Computed values

| crystal | space group | theory | conventional cell volume (hexagonal axes) [Å³] | number of formula units Z | volume per atom [Å³] |
|---|---|---|---|---|---|
| Rh4As4SeS3 | R3 | HSE | 589.7 | 3 | 16.38 |